Compound & Symmetry & Case & Method & T_N (linear response) [K] \\
\hline
K3CoI5 & Pnma & transition: Néel & r²SCAN+U linear response, Monte Carlo & 6.0 \\